Mn2Ir3Zn [P4/mmm], on the lattice of W2Ir3Zn / DFT-PBEsol / net magnetic moment μ 0.88 μB/atom
MgCdBr4 [R-3m] / r²SCAN+rVV10 / net magnetic moment μ 0.00 μB/atom
Ti2MnCoSb2 [R3m] / BEEF-vdW / net magnetic moment μ 0.32 μB/atom
perovskite CeLuO3 / r²SCAN+U / net magnetic moment μ 0.20 μB/atom
Nb3Cr8Al [P3m1] / DFT-r2SCAN / net magnetic moment μ 0.01 μB/atom
LiCu2Ge [Fm-3m] / DFT-PBEsol / net magnetic moment μ 0.00 μB/atom
Ni9Ge [P4/mmm] / DFT-r2SCAN (remark: the magnetic order is undecided) / net magnetic moment μ 0.48 μB/atom
K3ReH6 [Fm-3m] / DFT (LDA) / net magnetic moment μ 0.20 μB/atom
Ag2Cu2Cl7 [C2/m] / r²SCAN+rVV10 / net magnetic moment μ 0.00 μB/atom
FeW4(N3)23NF [P1] / r²SCAN+rVV10 / net magnetic moment μ 0.00 μB/atom
AgPd(BF4)2 [C2/m] / DFT-r2SCAN / net magnetic moment μ 0.08 μB/atom
CoPt7 [I4/mmm], +1.6% biaxial strain in the (001) plane / DFT-PBEsol / net magnetic moment μ 0.45 μB/atom